Calculated properties

With r2SCAN meta-GGA, we obtain for Ca₃Al₁₁ in Immm an elastic constant (C44) of 34.8 GPa, an elastic constant (C55) of 40.7 GPa and an elastic constant (C66) of 36.8 GPa.
With r2SCAN meta-GGA, we obtain for InRuF₆ in R3̄ an elastic constant (C15) of -0.9 GPa.
Calculations on Ca₅Ge₄ in C2/m with r2SCAN meta-GGA yield an elastic constant (C11) of 67.8 GPa, an elastic constant (C12) of 31.4 GPa, an elastic constant (C13) of 30.8 GPa, an elastic constant (C22) of 101 GPa, an elastic constant (C23) of 23.2 GPa and an elastic constant (C33) of 81.5 GPa.
With r2SCAN meta-GGA, we obtain for LaFe₄Si in Cmmm an elastic constant (C11) of 198 GPa, an elastic constant (C12) of 48.2 GPa, an elastic constant (C13) of 90.3 GPa, an elastic constant (C22) of 178 GPa, an elastic constant (C23) of 70.4 GPa and an elastic constant (C33) of 217 GPa.
Calculations on La₃Ni₄P₄ in Immm with r2SCAN meta-GGA yield an elastic constant (C11) of 231 GPa, an elastic constant (C12) of 67.4 GPa, an elastic constant (C13) of 80.6 GPa, an elastic constant (C22) of 194 GPa, an elastic constant (C23) of 86.2 GPa and an elastic constant (C33) of 187 GPa.
With r2SCAN meta-GGA, we obtain for monoclinic potassium tetrafluoroargentate(II) an elastic constant (C44) of 16.7 GPa, an elastic constant (C55) of 18.5 GPa, an elastic constant (C66) of 13.5 GPa, an elastic constant (C15) of 6.8 GPa, an elastic constant (C25) of 2.0 GPa and an elastic constant (C35) of 7.5 GPa.
With r2SCAN meta-GGA, we obtain for Dy(SeO₃)Cl in Pnma an elastic constant (C44) of 20.3 GPa, an elastic constant (C55) of 39.5 GPa and an elastic constant (C66) of 6.1 GPa.
With r2SCAN meta-GGA, we obtain for Ag₂SiS₃ in Cmc2₁ an elastic constant (C44) of 11.0 GPa, an elastic constant (C55) of 16.2 GPa and an elastic constant (C66) of 15.0 GPa.